DFT results

Within SevenNet-l3i5 (machine-learned potential), CaZn in Cmcm is found to have a unit cell volume of 214.8 Å³, a number of atoms in the cell of 8 and a volume per atom of 26.85 Å³.
Within PET-OMat-S (machine-learned potential), TaPt in P4/nmm is found to have a unit cell volume of 67.83 Å³ and a number of atoms in the cell of 4.
Within DFT (r2SCAN), BaPbBiTaO6 in R3 is found to have a unit cell volume (hexagonal axes, Z = 3) of 471.0 Å³.
Within DFT (r2SCAN), Ba(OH)F in Pmn21 is found to have a unit cell volume of 139.9 Å³, a number of formula units Z of 2 and a volume per atom of 17.49 Å³.
Ta2HfGe3C6 in P3m1 was studied in DFT-PBEsol, where its unit cell volume equals 159.3 Å³ and its number of formula units Z equals 1.
Ag5AlS4 in I-4 was studied in DFT (r2SCAN), where its unit cell volume (Z = 2) equals 396.8 Å³.
Within rVV10, rock salt InN in Fm-3m is found to have a unit cell volume (8 atoms) of 106.8 Å³.
SnSbO2I in I4mm was studied in DFT-PBEsol, where its unit cell volume (Z = 2) equals 201.4 Å³.
Within r²SCAN+D3(BJ), Zr3HfCN3 in I4mm is found to have a unit cell volume of 193.2 Å³ and a number of atoms in the cell of 16.
Within DFT-PBEsol, RbZnCO3F in P-6m2 is found to have a unit cell volume (Z = 1) of 92.65 Å³ and a volume per atom of 13.24 Å³.
cubic MoC in Fm-3m was studied in CHGNet 0.3.0 (machine-learned potential), where its unit cell volume equals 83.96 Å³ and its number of formula units Z equals 4.
Within DFT (r2SCAN), Ru3Ge in P63/mmc is found to have a unit cell volume of 109.9 Å³ and a number of formula units Z of 2.
Within DFT-PBE, Li2EuTe2 in I4/mmm is found to have a unit cell volume (10 atoms) of 262.1 Å³.
Be4Si2O7(OH)2 in Cmc21 was studied in DFT (r2SCAN), where its unit cell volume equals 604.5 Å³ and its number of formula units Z equals 4.
Ca4Rh4SnSi2GeN4 in Pm was studied in HSE03, where its unit cell volume equals 266.2 Å³, its number of formula units Z equals 1 and its volume per atom equals 16.64 Å³.
C6H6O2S in P21/c was studied in r²SCAN+rVV10, where its unit cell volume (Z = 4) equals 602.4 Å³ and its volume per atom equals 10.04 Å³.